Simulation summary

We ran r²SCAN on Y2ScB6 (Pbam) and found that its color coordinate L* is 71, its redness (a*) is -1, its CIELAB yellow-blue coordinate b* is 0.00 and its chroma (C*ab) is 1.